Computed values

Task: estimate the DFT (r2SCAN) result for ordered Zr$_{0.5}$Ti$_{1.5}$InN (P3m1).
Answer: unit cell volume 121.0 Å³ and number of atoms in the cell 8

Q: What does r²SCAN+rVV10 give for In$_{2}$(O$_{2}$)F$_{4}$ (C2/m)?
A: The conventional cell volume is 211.0 Å³, the number of formula units Z is 2 and the volume per atom is 13.19 Å³.

Task: estimate the DFT (r2SCAN) result for Ge$_{2}$C (Cmmm).
Answer: unit-cell volume (Z = 12) 717.5 Å³

Q: What does r²SCAN+rVV10 give for Rb$_{3}$TaS$_{4}$ (Pnma)?
A: The volume of the unit cell (Z = 4) is 1007 Å³.

Q: What does DFT-PBE give for Ga4SbP3 (P-43m)?
A: The unit cell volume (8 atoms) is 183.6 Å³.

Task: estimate the SevenNet-0 (machine-learned potential) result for LaF$_{3}$ (P6$_{3}$/mmc).
Answer: cell volume V 112.3 Å³ and number of formula units Z 2

Task: estimate the MACE-MPA-0 (machine-learned potential) result for In$_{5}$P$_{3}$As$_{2}$ (R3m).
Answer: cell volume V (hexagonal axes) 835.2 Å³ and number of formula units Z 3

Task: estimate the DFT-PBE result for Sn$_{2}$GeSi (Pmm2).
Answer: unit cell volume 115.1 Å³ and number of formula units Z 1

Task: estimate the hybrid DFT (HSE06) result for Mg$_{3}$Al$_{2}$O$_{6}$ (C2/m).
Answer: conventional cell volume (Z = 2) 202.2 Å³ and volume per atom 9.190 Å³

Task: estimate the DFT (r2SCAN) result for HoCo12B6 (R-3m).
Answer: volume of the conventional unit cell (hexagonal axes, Z = 3) 554.0 Å³

Q: What does DFT (r2SCAN) give for VTc$_{2}$Ge (Fm$\bar{3}$m)?
A: The volume of the unit cell is 219.0 Å³ and the number of formula units Z is 4.

Task: estimate the DFT-PBEsol result for Fe$_{2}$PtNi (Pmmm).
Answer: cell volume (4 atoms) 48.66 Å³

Q: What does DFT (r2SCAN) give for Co$_{3}$InSnS$_{2}$ (R$\bar{3}$m)?
A: The unit cell volume (hexagonal axes, Z = 3) is 323.2 Å³ and the volume per atom is 15.39 Å³.

Task: estimate the PBEsol+D3(BJ) result for KCu$_{2}$BiCl$_{6}$ (R$\bar{3}$) (remark: doubtful: it relaxed to a cell whose proportions differ from the given one's by over 8%).
Answer: volume of the conventional unit cell (hexagonal axes) 788.9 Å³ and number of formula units Z 3

Task: estimate the DFT (r2SCAN) result for Rh$_{3}$SnBi$_{2}$ (Cmcm).
Answer: unit cell volume (Z = 4) 488.9 Å³ and volume per atom 20.37 Å³

Q: What does DFT (r2SCAN) give for HfO$_{2}$ (R$\bar{3}$)?
A: The cell volume (hexagonal axes, Z = 18) is 1111 Å³.

Task: estimate the PET-OMAD-S (machine-learned potential) result for CdHgAsI (R3m).
Answer: unit cell volume (hexagonal axes) 394.2 Å³, number of formula units Z 3 and volume per atom 32.85 Å³

Task: estimate the DFT-PBEsol result for Pb$_{2}$CdSnS$_{4}$ (I4/mmm).
Answer: volume of the conventional unit cell 762.6 Å³ and number of formula units Z 4

Q: What does DFT-PBE give for WP2 (C2/m)?
A: The unit cell volume is 178.1 Å³ and the number of formula units Z is 4.

Task: estimate the revPBE+D3(BJ) result for hcp Ag (P6$_{3}$/mmc).
Answer: cell volume 32.86 Å³ and number of atoms in the cell 2

Task: estimate the r²SCAN+rVV10 result for CsPbBr$_{3}$ (P6$_{3}$/mmc).
Answer: cell volume (10 atoms) 388.1 Å³ and volume per atom 38.81 Å³

Q: What does r²SCAN+rVV10 give for half-Heusler NdPdBi?
A: The conventional cell volume (Z = 4) is 312.4 Å³.

Q: What does revPBE+D3 give for B2 HfCo (Pm$\bar{3}$m)?
A: The unit cell volume (Z = 1) is 30.64 Å³ and the volume per atom is 15.32 Å³.

Task: estimate the r²SCAN+rVV10 result for TlLaHf$_{2}$S$_{6}$ (Pmc2$_{1}$).
Answer: conventional cell volume 464.0 Å³ and number of atoms in the cell 20

Q: What does PET-OMAD-S (machine-learned potential) give for MgHg$_{3}$S$_{2}$Te$_{2}$ (R3m)?
A: The unit-cell volume (hexagonal axes) is 695.2 Å³ and the number of formula units Z is 3.

Task: estimate the DFT (r2SCAN) result for Y$_{3}$Co$_{2}$Ge$_{3}$ (Cmcm).
Answer: volume of the conventional unit cell (32 atoms) 611.5 Å³ and volume per atom 19.11 Å³

Q: What does PET-OMat-S (machine-learned potential) give for In$_{4}$GaSb$_{5}$ (Imm2)?
A: The unit cell volume is 703.6 Å³ and the number of formula units Z is 2.

Q: What does DFT-PBE give for MoN (P63mc)?
A: The conventional cell volume (Z = 2) is 47.41 Å³.

Q: What does DFT (r2SCAN) give for NiPt$_{2}$ (Pnma)?
A: The cell volume V is 168.0 Å³, the number of formula units Z is 4 and the volume per atom is 14.00 Å³.

Task: estimate the r²SCAN+rVV10 result for C$_{3}$H$_{10}$N$_{2}$O$_{5}$ (Pna2$_{1}$).
Answer: unit cell volume 626.4 Å³, number of atoms in the cell 80 and volume per atom 7.830 Å³

Q: What does DFT (r2SCAN) give for Al$_{6}$C$_{3}$N$_{2}$ (R$\bar{3}$m)?
A: The cell volume (hexagonal axes, 33 atoms) is 357.1 Å³.

Q: What does r²SCAN+rVV10 give for BaCuSe$_{2}$ (P2$_{1}$/c)?
A: The unit cell volume is 397.0 Å³ and the number of formula units Z is 4.